Calculated properties

Formula	Space group	Method	Remark	Magnetic moment per formula unit [μB]
ZnHoPO	P6_3mc	r2SCAN meta-GGA	4f moments left out	0.00